We ran r2SCAN+rVV10 on trigonal Pu3ICl7 (#156) and found that its energy above hull (E_hull) is 127 meV/atom, its cohesive energy is 4.23 eV per atom, its total DOS at the Fermi energy is 0.72 per eV per atom, its Sommerfeld constant without mass enhancement is 18.7 mJ/(mol K²), its calculated density is 4.74 g cm⁻³ and its formation energy per atom including spin-orbit coupling is -2.200 eV per atom.
We ran r²SCAN on SrY2Ni4Ga2 (C2/m) and found that its energy above hull (E_hull) is 39 meV/atom, its cohesive energy is 4.28 eV per atom, its total DOS at the Fermi energy is 0.61 per eV per atom, its Sommerfeld constant without mass enhancement is 12.87 mJ/(mol K²) and its calculated density is 6.36 g cm⁻³.
When tetragonal Sn3Pd4 (#139) is calculated with r²SCAN, the energy above hull (E_hull) is 124 meV/atom, the cohesive energy is 4.13 eV per atom, the total DOS at the Fermi energy is 0.34 per eV per atom, the Sommerfeld constant without mass enhancement is 5.67 mJ/(mol K²), the calculated density is 10.35 g cm⁻³ and the formation energy per atom including spin-orbit coupling is -0.382 eV per atom.
We ran r2SCAN+rVV10 on Ba3PI2 (C2/m) and found that its energy above hull (E_hull) is 0.0 meV/atom, its cohesive energy is 3.88 eV per atom, its total DOS at the Fermi energy is 0.41 per eV per atom, its Sommerfeld constant without mass enhancement is 5.88 mJ/(mol K²), its calculated density is 4.82 g cm⁻³ and its formation energy per atom including spin-orbit coupling is -1.679 eV per atom.
When tetragonal CoBa3N2F (#123) is calculated with r²SCAN, the energy above hull (E_hull) is 84 meV/atom, the cohesive energy is 4.32 eV per atom, the total DOS at the Fermi energy is 0.32 per eV per atom, the Sommerfeld constant without mass enhancement is 5.25 mJ/(mol K²) and the calculated density is 5.74 g cm⁻³.
When Ti5In2Sb (I4/mmm) is calculated with r²SCAN, the energy above hull (E_hull) is 12 meV/atom, the cohesive energy is 4.19 eV per atom, the total DOS at the Fermi energy is 0.80 per eV per atom, the Sommerfeld constant without mass enhancement is 15.12 mJ/(mol K²), the calculated density is 6.70 g cm⁻³ and the formation energy per atom including spin-orbit coupling is -0.349 eV per atom.
We ran r²SCAN on Ni2CuGa (Fm-3m) and found that its energy above hull (E_hull) is 19 meV/atom, its cohesive energy is 4.25 eV per atom, its total DOS at the Fermi energy is 0.60 per eV per atom, its Sommerfeld constant without mass enhancement is 5.64 mJ/(mol K²) and its calculated density is 9.19 g cm⁻³.
When trigonal ZnMn8Ta3 (#156) is calculated with r²SCAN, the energy above hull (E_hull) is 72 meV/atom, the cohesive energy is 4.28 eV per atom, the total DOS at the Fermi energy is 0.67 per eV per atom, the Sommerfeld constant without mass enhancement is 19.1 mJ/(mol K²), the calculated density is 10.41 g cm⁻³ and the formation energy per atom including spin-orbit coupling is -0.020 eV per atom.
We ran r²SCAN on tetragonal AlGa12Mg3 (#123) and found that its energy above hull (E_hull) is 92 meV/atom, its cohesive energy is 2.67 eV per atom, its total DOS at the Fermi energy is 0.32 per eV per atom, its Sommerfeld constant without mass enhancement is 12.0 mJ/(mol K²) and its calculated density is 5.51 g cm⁻³.
We ran r²SCAN on Ba2Pd6AlAs (R-3m) and found that its energy above hull (E_hull) is 68 meV/atom, its cohesive energy is 4.24 eV per atom, its total DOS at the Fermi energy is 0.11 per eV per atom, its Sommerfeld constant without mass enhancement is 2.6 mJ/(mol K²) and its calculated density is 7.68 g cm⁻³.
We ran r²SCAN on rhombohedral AlZn2RhSc4 (#166) and found that its energy above hull (E_hull) is 10 meV/atom, its cohesive energy is 4.10 eV per atom, its total DOS at the Fermi energy is 0.54 per eV per atom, its Sommerfeld constant without mass enhancement is 10.24 mJ/(mol K²) and its calculated density is 5.03 g cm⁻³.
We ran r²SCAN on monoclinic HfNpCe2N4 (#10) and found that its energy above hull (E_hull) is 11 meV/atom, its cohesive energy is 6.47 eV per atom, its total DOS at the Fermi energy is 0.63 per eV per atom, its Sommerfeld constant without mass enhancement is 11.84 mJ/(mol K²), its calculated density is 10.74 g cm⁻³ and its formation energy per atom including spin-orbit coupling is -1.751 eV per atom.
When tetragonal TiFeCu6Se8 (#111) is calculated with r²SCAN, the energy above hull (E_hull) is 0.0 meV/atom, the cohesive energy is 3.78 eV per atom, the total DOS at the Fermi energy is 0.44 per eV per atom, the Sommerfeld constant without mass enhancement is 16.5 mJ/(mol K²) and the calculated density is 5.32 g cm⁻³.
We ran r²SCAN on rhombohedral AlCu2Ba (#166) and found that its energy above hull (E_hull) is 0.0 meV/atom, its cohesive energy is 3.58 eV per atom, its total DOS at the Fermi energy is 0.47 per eV per atom, its Sommerfeld constant without mass enhancement is 4.44 mJ/(mol K²) and its calculated density is 5.27 g cm⁻³.
When CaRuB (P-6m2) is calculated with r²SCAN, the energy above hull (E_hull) is 82 meV/atom, the cohesive energy is 5.14 eV per atom, the total DOS at the Fermi energy is 0.31 per eV per atom, the Sommerfeld constant without mass enhancement is 2.22 mJ/(mol K²) and the calculated density is 5.12 g cm⁻³.
We ran r2SCAN+rVV10 on BaSrPdAl (R3m) and found that its energy above hull (E_hull) is 52 meV/atom, its cohesive energy is 3.54 eV per atom, its total DOS at the Fermi energy is 0.67 per eV per atom, its Sommerfeld constant without mass enhancement is 6.28 mJ/(mol K²) and its calculated density is 4.14 g cm⁻³.
We ran r²SCAN on CaGa2Ge2 (P-3m1) and found that its energy above hull (E_hull) is 35 meV/atom, its cohesive energy is 3.48 eV per atom, its total DOS at the Fermi energy is 0.14 per eV per atom, its Sommerfeld constant without mass enhancement is 1.70 mJ/(mol K²) and its calculated density is 4.98 g cm⁻³.
We ran r²SCAN on hexagonal Co3Hf7 (#186) and found that its energy above hull (E_hull) is 69 meV/atom, its cohesive energy is 6.05 eV per atom, its total DOS at the Fermi energy is 0.92 per eV per atom, its Sommerfeld constant without mass enhancement is 21.7 mJ/(mol K²), its calculated density is 12.78 g cm⁻³ and its formation energy per atom including spin-orbit coupling is -0.188 eV per atom.
When rhombohedral Pt3Ca (#166) is calculated with r²SCAN, the energy above hull (E_hull) is 0.0 meV/atom, the cohesive energy is 5.61 eV per atom, the total DOS at the Fermi energy is 0.52 per eV per atom, the Sommerfeld constant without mass enhancement is 4.92 mJ/(mol K²), the calculated density is 14.14 g cm⁻³ and the formation energy per atom including spin-orbit coupling is -0.798 eV per atom.
When InAl2Ge2 (P-3m1) is calculated with r²SCAN, the energy above hull (E_hull) is 52 meV/atom, the cohesive energy is 3.42 eV per atom, the total DOS at the Fermi energy is 0.34 per eV per atom, the Sommerfeld constant without mass enhancement is 4.05 mJ/(mol K²) and the calculated density is 4.88 g cm⁻³.
We ran r²SCAN on tetragonal RhTiCa (#129) and found that its energy above hull (E_hull) is 37 meV/atom, its cohesive energy is 4.58 eV per atom, its total DOS at the Fermi energy is 1.20 per eV per atom, its Sommerfeld constant without mass enhancement is 8.49 mJ/(mol K²) and its calculated density is 4.74 g cm⁻³.
We ran r²SCAN on orthorhombic BeW4B3 (#25) and found that its energy above hull (E_hull) is 9 meV/atom, its cohesive energy is 7.15 eV per atom, its total DOS at the Fermi energy is 0.36 per eV per atom, its Sommerfeld constant without mass enhancement is 6.72 mJ/(mol K²), its calculated density is 15.27 g cm⁻³ and its formation energy per atom including spin-orbit coupling is -0.350 eV per atom.
When cubic ZnRhMn2 (#216) is calculated with r²SCAN, the energy above hull (E_hull) is 30 meV/atom, the cohesive energy is 3.66 eV per atom, the total DOS at the Fermi energy is 0.45 per eV per atom, the Sommerfeld constant without mass enhancement is 4.28 mJ/(mol K²) and the calculated density is 8.32 g cm⁻³.
When cubic FeMnTiSi (#216) is calculated with r²SCAN, the energy above hull (E_hull) is 101 meV/atom, the cohesive energy is 4.72 eV per atom, the total DOS at the Fermi energy is 0.73 per eV per atom, the Sommerfeld constant without mass enhancement is 6.92 mJ/(mol K²) and the calculated density is 6.72 g cm⁻³.